[r²SCAN+rVV10] tetragonal GaNi5Se2 in I4/mmm, tetragonal: monolayer strain on release from the crystal = -0.4 %, basal spacing of the crystal = 9.13 Å, shortest distance between atoms in adjacent layers = 3.68 Å
[DFT (r2SCAN)] hexagonal InN2SbSc4 in P-6m2, hexagonal: DOS at EF with SOC = 0.48 per eV per atom
[DFT (r2SCAN)] rhombohedral La2Rh in R-3m, rhombohedral: lanthanum site moment = 0.04 μB
[r²SCAN+rVV10 shifted to the HSE06 gap] monoclinic Au2F11HMg in P2_1/c, monoclinic: nb(589 nm) = 1.66, 589 nm refractive index along an indicatrix axis inclined at 7° to a = 1.70, principal refractive index at 589 nm (axis nearly normal to the ab plane) = 1.70